{"compound": "La3RuSn", "space_group": "#221", "method": "HSE12s", "unit-cell volume (5 atoms) [Å³]": 159.9, "volume per atom [Å³]": 31.97}
{"compound": "Mg2ZnMoN4", "space_group": "#121", "method": "r2SCAN", "cell volume (16 atoms) [Å³]": 201.0, "volume per atom [Å³]": 12.56}
{"compound": "Ni2AgTe4", "space_group": "#227", "method": "PBEsol", "cell volume V [Å³]": 1328, "number of formula units Z": 8, "volume per atom [Å³]": 23.71}
{"compound": "Cs2SrZn2Se4", "space_group": "#12", "method": "r2SCAN", "unit cell volume [Å³]": 566.6, "number of formula units Z": 2}
{"compound": "CuAl2", "space_group": "#139", "method": "PBE", "conventional cell volume [Å³]": 88.20, "number of formula units Z": 2, "volume per atom [Å³]": 14.70}
{"compound": "Pb2NbTiO6", "space_group": "#25", "method": "PET-MAD-S 1.6 (machine-learned potential)", "cell volume V [Å³]": 128.1, "number of atoms in the cell": 10, "volume per atom [Å³]": 12.81}
{"compound": "La3PtCu", "space_group": "#12", "method": "r2SCAN+D3(BJ)-ATM", "unit cell volume (Z = 4) [Å³]": 554.0, "volume per atom [Å³]": 27.70}
{"compound": "BaMg6Al2", "space_group": "#123", "method": "PET-OMat-S (machine-learned potential)", "cell volume V (9 atoms) [Å³]": 226.8}